DFT results

We ran r2SCAN+rVV10 on AsF6NS2 in C2/m and found that its zz component of the As electric-field-gradient tensor in its principal axis system is -0.96 ×10²¹ V/m², its (V_xx − V_yy)/V_zz at the As site is 0.17, its absolute value of the nuclear quadrupole coupling constant of arsenic is 7.20 MHz, its highest nuclear quadrupole resonance frequency of arsenic is 3.62 MHz, its zz component of the N electric-field-gradient tensor in its principal axis system is -0.64 ×10²¹ V/m² and its (V_xx − V_yy)/V_zz at the N site is 0.42.
When Cs4YNp3S8 in R-3m is calculated with r2SCAN+rVV10, the zz component of the Y electric-field-gradient tensor in its principal axis system is 2.19 ×10²¹ V/m² and the (V_xx − V_yy)/V_zz at the Y site is 0.00.
We ran DFT (r2SCAN) on Pd2InS3 in P-3m1 and found that its zz component of the In electric-field-gradient tensor in its principal axis system is -9.30 ×10²¹ V/m², its (V_xx − V_yy)/V_zz at the In site is 0.00, its absolute value of the nuclear quadrupole coupling constant of indium is 174 MHz, its highest nuclear quadrupole resonance frequency of indium is 28.9 MHz, its zz component of the S electric-field-gradient tensor in its principal axis system is -2.69 ×10²¹ V/m² and its (V_xx − V_yy)/V_zz at the S site is 0.91.
When Ba2GeLaS5 in Cmc2_1 is calculated with r2SCAN+rVV10, the zz component of the La electric-field-gradient tensor in its principal axis system is 7.18 ×10²¹ V/m², the (V_xx − V_yy)/V_zz at the La site is 0.01, the absolute value of the nuclear quadrupole coupling constant of lanthanum is 35.7 MHz, the highest nuclear quadrupole resonance frequency of lanthanum is 7.66 MHz, the zz component of the Ge electric-field-gradient tensor in its principal axis system is -9.51 ×10²¹ V/m² and the (V_xx − V_yy)/V_zz at the Ge site is 0.29.
We ran DFT (r2SCAN) on Ga6LaY2 in P6/mmm and found that its zz component of the Ga electric-field-gradient tensor in its principal axis system is -1.44 ×10²¹ V/m², its (V_xx − V_yy)/V_zz at the Ga site is 0.11, its absolute value of the nuclear quadrupole coupling constant of gallium is 5.97 MHz and its highest nuclear quadrupole resonance frequency of gallium is 2.99 MHz.
We ran DFT (r2SCAN) on Ag2Ca5Si2 in Cmce and found that its zz component of the Ag electric-field-gradient tensor in its principal axis system is -3.51 ×10²¹ V/m², its (V_xx − V_yy)/V_zz at the Ag site is 0.10, its zz component of the Si electric-field-gradient tensor in its principal axis system is 2.26 ×10²¹ V/m² and its (V_xx − V_yy)/V_zz at the Si site is 0.84.
We ran DFT (r2SCAN) on Ca2CuNNi in P4/mmm and found that its zz component of the Ca electric-field-gradient tensor in its principal axis system is -6.19 ×10²¹ V/m², its (V_xx − V_yy)/V_zz at the Ca site is 0.00, its absolute value of the nuclear quadrupole coupling constant of calcium is 6.11 MHz, its highest nuclear quadrupole resonance frequency of calcium is 1.31 MHz, its zz component of the Ni electric-field-gradient tensor in its principal axis system is -3.06 ×10²¹ V/m² and its (V_xx − V_yy)/V_zz at the Ni site is 0.00.
When ScAlGe in Pnma is calculated with DFT (r2SCAN), the zz component of the Sc electric-field-gradient tensor in its principal axis system is -1.43 ×10²¹ V/m², the (V_xx − V_yy)/V_zz at the Sc site is 0.39, the absolute value of the nuclear quadrupole coupling constant of scandium is 7.58 MHz, the highest nuclear quadrupole resonance frequency of scandium is 1.60 MHz, the zz component of the Al electric-field-gradient tensor in its principal axis system is 1.19 ×10²¹ V/m² and the (V_xx − V_yy)/V_zz at the Al site is 0.55.
We ran DFT (r2SCAN) on AsC2InTa4 in P-6m2 and found that its zz component of the As electric-field-gradient tensor in its principal axis system is -0.66 ×10²¹ V/m², its (V_xx − V_yy)/V_zz at the As site is 0.00, its absolute value of the nuclear quadrupole coupling constant of arsenic is 4.99 MHz and its highest nuclear quadrupole resonance frequency of arsenic is 2.50 MHz.
When BaRhSn3 in I4mm is calculated with DFT (r2SCAN), the zz component of the Ba electric-field-gradient tensor in its principal axis system is 1.80 ×10²¹ V/m², the (V_xx − V_yy)/V_zz at the Ba site is 0.00, the absolute value of the nuclear quadrupole coupling constant of barium is 10.3 MHz, the highest nuclear quadrupole resonance frequency of barium is 5.14 MHz, the zz component of the Rh electric-field-gradient tensor in its principal axis system is -0.75 ×10²¹ V/m² and the (V_xx − V_yy)/V_zz at the Rh site is 0.00.
When CdCsF6Rh in Imma is calculated with DFT (r2SCAN), the zz component of the Cs electric-field-gradient tensor in its principal axis system is 0.62 ×10²¹ V/m², the (V_xx − V_yy)/V_zz at the Cs site is 0.53, the absolute value of the nuclear quadrupole coupling constant of cesium is 0.051 MHz, the highest nuclear quadrupole resonance frequency of cesium is 0.011 MHz, the zz component of the Cd electric-field-gradient tensor in its principal axis system is -6.18 ×10²¹ V/m² and the (V_xx − V_yy)/V_zz at the Cd site is 0.99.
When CoNbPt2 in Pmmn is calculated with DFT (r2SCAN), the zz component of the Nb electric-field-gradient tensor in its principal axis system is 3.44 ×10²¹ V/m², the (V_xx − V_yy)/V_zz at the Nb site is 0.54, the absolute value of the nuclear quadrupole coupling constant of niobium is 26.6 MHz, the highest nuclear quadrupole resonance frequency of niobium is 4.33 MHz and the zz component of the Co electric-field-gradient tensor in its principal axis system is 0.86 ×10²¹ V/m².
We ran r2SCAN+rVV10 on CdGaSbTe in R3m and found that its zz component of the Sb electric-field-gradient tensor in its principal axis system is -10.4 ×10²¹ V/m², its (V_xx − V_yy)/V_zz at the Sb site is 0.00, its absolute value of the nuclear quadrupole coupling constant of antimony is 136 MHz, its highest nuclear quadrupole resonance frequency of antimony is 40.9 MHz, its zz component of the Te electric-field-gradient tensor in its principal axis system is 18.5 ×10²¹ V/m² and its (V_xx − V_yy)/V_zz at the Te site is 0.00.
We ran r2SCAN+rVV10 on CaLaAgTeSe2 in Cmcm and found that its zz component of the La electric-field-gradient tensor in its principal axis system is 5.63 ×10²¹ V/m², its (V_xx − V_yy)/V_zz at the La site is 0.21, its absolute value of the nuclear quadrupole coupling constant of lanthanum is 28.0 MHz, its highest nuclear quadrupole resonance frequency of lanthanum is 5.98 MHz, its zz component of the Te electric-field-gradient tensor in its principal axis system is -14.1 ×10²¹ V/m² and its (V_xx − V_yy)/V_zz at the Te site is 0.34.
We ran DFT (r2SCAN) on La2PdZn7 in P-4m2 and found that its zz component of the La electric-field-gradient tensor in its principal axis system is -4.82 ×10²¹ V/m², its (V_xx − V_yy)/V_zz at the La site is 0.66, its absolute value of the nuclear quadrupole coupling constant of lanthanum is 24.0 MHz, its highest nuclear quadrupole resonance frequency of lanthanum is 4.91 MHz, its zz component of the Pd electric-field-gradient tensor in its principal axis system is 9.01 ×10²¹ V/m² and its (V_xx − V_yy)/V_zz at the Pd site is 0.00.
We ran r2SCAN+rVV10 on AgKTe in P6_3/mmc and found that its zz component of the Te electric-field-gradient tensor in its principal axis system is -22.6 ×10²¹ V/m² and its (V_xx − V_yy)/V_zz at the Te site is 0.00.